First-principles data

Task: estimate the HSE06 hybrid DFT result for Sr₂P₂Se₆ (space group #14).
Answer: unit cell volume (Z = 2) 550.8 Å³

Task: estimate the GGA-PBEsol result for Ga₃B₃As₅N (space group #157).
Answer: unit cell volume 190.8 Å³ and number of formula units Z 1

Task: estimate the PBEsol+D3(BJ)-ATM result for Sc3Pd2GaSn3 (space group P-6).
Answer: unit cell volume (9 atoms) 170.6 Å³

Q: What does r²SCAN+rVV10 give for Ba₂BiVO₆ (space group #148)?
A: The unit cell volume (hexagonal axes, Z = 3) is 437.1 Å³.

Task: estimate the GGA-PBEsol result for Cs₂PbGeI₄Br₂ (space group #139).
Answer: unit cell volume 829.3 Å³ and number of formula units Z 2

Q: What does EAM (force field) give for CoPd₃ (space group #194)?
A: The unit cell volume (8 atoms) is 112.2 Å³.

Q: What does MACE-MPA-0 (machine-learned potential) give for Y₂CoIr₂Pd (space group #12) (remark: not the ground state)?
A: The unit cell volume (12 atoms) is 214.6 Å³.

Q: What does r²SCAN0 give for DyNiSb (space group F-43m)?
A: The unit cell volume is 247.9 Å³, the number of formula units Z is 4 and the volume per atom is 20.66 Å³.

Q: What does GGA-PBEsol give for CuIn5S4Se4 (space group P-42m)?
A: The unit cell volume (14 atoms) is 355.5 Å³.

Q: What does GGA-PBE give for WPO5 (space group Pnma)?
A: The unit cell volume (28 atoms) is 400.4 Å³.

Q: What does PET-OMAD-S (machine-learned potential) give for BeO (space group P42/mnm)?
A: The unit cell volume (Z = 4) is 57.19 Å³.

Task: estimate the MACE-MPA-0 (machine-learned potential) result for AgGaO₂ (space group #156).
Answer: unit cell volume 55.41 Å³ and number of atoms in the cell 4